First-principles data

According to r2SCAN+rVV10, BaSnS3 (Pnma) has a cell volume V (Z = 4) of 489.2 Å³ and a volume per atom of 24.46 Å³.

At the r2SCAN meta-GGA level, Tl3Ga5O12 (P21) shows a cell volume (40 atoms) of 504.8 Å³ and a volume per atom of 12.62 Å³.